{"compound": "NbP2S8 (101) surface", "space_group": "No. 118", "system": "terminated by 2 S over S, S, S, P (out of PS) and S, from the bulk band edges", "method": "HSE", "E_vac − E_VBM [eV]": 6.63}
{"compound": "GaN–a-Si0.9Ti0.1O1.71N0.19 interface", "method": "r²SCAN", "remark": "a learned potential made the glass", "volumetric mass density of the gate dielectric [g/cm³]": 2.327, "optical permittivity of the dielectric": 2.421}
{"compound": "thortveitite-type yttrium disilicate", "method": "HSE", "calculated largest eigenvalue gap in the neighborhood of the Fermi level [eV]": 6.624, "calculated energy gap between occupied and unoccupied states [eV]": 6.624}
{"compound": "Se6Sn4Sr", "space_group": "No. 1", "method": "r2SCAN+rVV10", "electric field gradient Vzz at Sr [×10²¹ V/m²]": 5.12, "asymmetry parameter η of the Sr EFG tensor": 0.20, "size of the Sr NMR quadrupolar coupling CQ [MHz]": 37.8, "highest-frequency Sr NQR line [MHz]": 6.28}